Computed values

SrTa3Au intermetallic [P4/nmm] by DFT-r2SCAN => volume of the unit cell (10 atoms) 229.2 Å³, volume per atom 22.92 Å³
Mo2Cu3Ni3 intermetallic [P-6m2] by DFT-PBEsol => unit cell volume (8 atoms) 95.87 Å³, volume per atom 11.98 Å³
cesium silver iridium chloride Cs2AgIrCl6 [P-3m1] by DFT-PBEsol => unit cell volume 291.0 Å³, number of formula units Z 1
nickel zinc arsenide NiZn5As4 [P-42m] by DFT-r2SCAN => cell volume (10 atoms) 190.5 Å³
Ho2GdOsNi intermetallic [C2/m] by PBE+U => unit cell volume (20 atoms) 468.8 Å³
ZnW6SiSe6 [P-6] by PET-MAD-S 1.6 (machine-learned potential) => unit cell volume 267.0 Å³, number of formula units Z 1
manganese niobium molybdenum oxide MnNb8Mo3O32 [P1] by DFT-r2SCAN => volume of the unit cell (44 atoms) 612.9 Å³, volume per atom 13.93 Å³
MnPt4Cu3 intermetallic [R-3m] by DFT-r2SCAN => conventional cell volume (hexagonal axes) 335.0 Å³, number of formula units Z 3